First-principles data

HSE06 hybrid DFT gives the (11-20) rhombohedral AuInO2 surface (R-3m, No. 166) (AuInO2-terminated, with AuInO2 beneath, from the bulk band edges) a surface ionization energy of 5.0 eV.

HSE06 hybrid DFT gives orthorhombic Na2MgSe2 (Ibam, No. 72) a calculated bandgap of 3.1 eV.

HSE06 with spin–orbit coupling predicts that rhombohedral molybdenum disulphide has an undoped electrical conductivity over relaxation time along the a axis at 900 K of 0.0022 ×10¹⁸ per Ω m s and an undoped electrical conductivity over relaxation time along the c axis at 900 K of 0.0011 ×10¹⁸ per Ω m s.

r²SCAN+rVV10 gives trigonal Ba3Ag2Zn2P4 (P-3m1, No. 164) (at 300 kelvin) a lattice thermal conductivity along the a axis within a single 100 nm grain of 2.0 W m-1 K-1, a b-axis lattice thermal conductivity of a single 100 nm grain of 2.0 W m-1 K-1 and a κ_L ∥ c (within one 100 nm grain) of 1.3 W m-1 K-1.

MS1 gives cubic La3CAs (Pm-3m, No. 221) an average volume per atom of 26 Å³ per atom.

r²SCAN+U predicts that monoclinic SrLaVO4 (Cc, No. 9) has a La quadrupolar coupling constant C_Q (absolute value) of 62.2 MHz, a highest pure quadrupole resonance frequency of lanthanum of 13.3 MHz, a vanadium electric field gradient (V_zz) of -5.66 ×10²¹ V/m², a quadrupole asymmetry parameter for vanadium of 0.55, a V quadrupolar coupling constant C_Q (absolute value) of 7.12 MHz and a highest pure quadrupole resonance frequency of vanadium of 1.48 MHz.

HSE06 hybrid DFT predicts that rhombohedral KCu2InCl6 (R-3, No. 148) has a calculated smallest direct gap of 2.95 eV and a calculated E_g (with SOC) of 2.85 eV.

r2SCAN meta-GGA predicts that perovskite YGaO3 (Pnma) has an elastic constant C44 of 99.3 GPa, an elastic constant C55 of 82.5 GPa and an elastic constant C66 of 131 GPa.

DFT (PBEsol) predicts that tetragonal BaAl2Se4 (I4/m, No. 87) has a lowest ω_opt(Γ) (< 0 if imaginary) of -53.76 cm-1.

r2SCAN meta-GGA predicts that CaScIrO6 (P-31c) (at 300 K) has a lattice thermal conductivity along the a axis within a single 100 nm grain of 3.6 W m-1 K-1, a b-axis lattice thermal conductivity of a single 100 nm grain of 3.6 W m-1 K-1 and a κ_L ∥ c (within one 100 nm grain) of 2.2 W m-1 K-1.

r2SCAN meta-GGA predicts that orthorhombic La2Ni2Ge3 (Cmcm, No. 63) has an ε_2 at 3 eV excluding the intraband (Drude) term of 14 and an ε_2 at 5 eV excluding the intraband (Drude) term of 11.

PET-OMat-S (machine-learned potential) predicts that tetragonal Mn3Fe3PtCo (P4mm, No. 99) has a formation energy of -0.1 eV/atom.

r2SCAN meta-GGA gives tetragonal La3Mg (I4/mmm, No. 139) a plasma energy of 3.82 eV, a root-mean-square Fermi velocity of 3.97 ×10⁵ m/s, a bulk resistivity × electron mean free path of 14.0 ×10⁻¹⁶ Ω m², a lowest free-carrier plasma energy of 3.79 eV, a Drude plasma energy (maximum over directions) of 3.84 eV and a product of resistivity and electron mean free path along the most favourable axis of 13.6 ×10⁻¹⁶ Ω m².

r²SCAN+rVV10 gives orthorhombic Rb3P11 (Pbcn, No. 60) an energy separation between the two highest valence bands of 0.00 eV.

HSE06 hybrid DFT gives a slab cut parallel to the (110) plane of Au8Sb (≈13-Å-thick layer) an E_vac − E_F of 4.9 eV.

r²SCAN+rVV10 gives orthorhombic CaBi2S4 (Pnma, No. 62) a pressure coefficient of the band gap dE_g/dP of 15.4 meV/GPa, a calculated bandgap volume deformation potential α_V of -0.82 eV, a calculated hydrostatic deformation potential of the lowest direct gap (dE/d ln V) of -1.16 eV and an inverse volume compressibility of 53.4 GPa.

r2SCAN meta-GGA predicts that cubic Rh7Sn (Fm-3m, No. 225) has a formation energy of -0.1 eV/atom.

r2SCAN meta-GGA predicts that the (010) monoclinic Ca5As4P4 surface (C2/m, No. 12) (slab thickness = 12.1 Å) has a calculated min. direct gap of 1.547 eV.

HSE06 hybrid DFT predicts that hole-type charge carriers in orthorhombic DyMoB4 (Pbam, No. 55) has a 300 K Seebeck coefficient when doped to 1e+18 carriers per cubic centimeter of 567 μV K⁻¹, a 300 K Seebeck coefficient when doped to 1e+19 carriers per cubic centimeter of 370 μV K⁻¹, a 300 K Seebeck coefficient when doped to 1e+20 carriers per cubic centimeter of 180 μV K⁻¹ and a 300 K Seebeck coefficient when doped to 1e+21 carriers per cubic centimeter of 28 μV K⁻¹.

HSE06 hybrid DFT gives tetragonal BaAtF (P4/nmm, No. 129) a calculated smallest direct gap of 4.58 eV, a calculated E_g (with SOC) of 3.64 eV and a calculated E_g^dir (with SOC) of 3.64 eV.

r2SCAN meta-GGA predicts that weberite-type Gd3NbO7 (C2221, No. 20) (at 300 kelvin) has a 50% quantile of the κ_L-weighted phonon frequency distribution of 53 cm-1 and a 90% quantile of the κ_L-weighted phonon frequency distribution of 219 cm-1.

r2SCAN meta-GGA gives B19 MoIr a density of states N(E) averaged over approximately E_F ± 0.2 eV of 0.652 states/eV per atom and a Fermi-surface average of v_F of 5.676 10⁵ m/s.

r2SCAN meta-GGA predicts that ErV2Al20 (Fd-3m) has a free-carrier plasma energy without interband screening of 2.76 eV, an energy of the lowest plasmon mode of 16.40 eV, a localized surface plasmon resonance quality factor −ε_1/ε_2 at 633 nm of 0.43, a solar-weighted absorptance of an optically thick sample of 28 %, a light transmittance τ_v of a 10 nm layer of 14 % and an average interband ε₂ between 800 and 2500 nm of 92.

r²SCAN+rVV10 with HSE06 band edges predicts that interstitial Al in Al2Se3 (Cc) has a full width at half maximum of the emission band at 300 K for electron capture at charge +3 of 0.38 eV.

r²SCAN+U+rVV10 shifted to the HSE06 gap gives jokokuite (MnSO4·5H2O) a principal refractive index at 589 nm (axis inclined 6° to c) of 1.53, a refractive index at 589 nm in a direction 16° from the b axis of 1.54 and a refractive index at 589 nm nearly normal to the bc plane of 1.54.

r²SCAN+rVV10 gives tetragonal Y4ScTe5 (I4/mmm, No. 139) a compression modulus of 67 GPa.

r²SCAN+rVV10 predicts that monoclinic Cs2Ho2PaS6 (C2/m, No. 12) has a total moment (4f moments not included) of 1 μB per formula unit and a magnetisation excluding the 4f contribution of 0.034 T.

r2SCAN meta-GGA predicts that monoclinic YSe3O9 (Cc, No. 9) has a Bader volume averaged over Y sites of 13.0 Å^3, a Bader volume averaged over Se sites of 12.6 Å^3 and a Bader volume averaged over O sites of 17.9 Å^3.

r2SCAN meta-GGA gives tetragonal MgAs2 (I4122, No. 98) a static ε_r of 13.

HSE06 hybrid DFT predicts that tetragonal K4CoO4 (P42/nmc, No. 137) has a calculated smallest direct gap of 3.37 eV.

r2SCAN meta-GGA predicts that tetragonal YRh4ZnGa2 (P4/mmm, No. 123) has an absorption cross section per unit volume of a small sphere in water from 400 to 700 nm of 13 μm²/μm³ and an absorption cross section per unit volume of a small sphere in water from 700 to 1350 nm of 4.9 μm²/μm³.

r²SCAN+rVV10 predicts that orthorhombic InCrSe3 (Pnma, No. 62) has an average electron effective mass of 2.50 mₑ.